DFT results

When the barium calcium bismuth arsenide BaCa$_2$BiAs (space group P4mm) is calculated with r2SCAN + spin-orbit coupling, the σ/τ at zero doping and T = 900 K is 0.0016 ×10¹⁸ per Ω m s.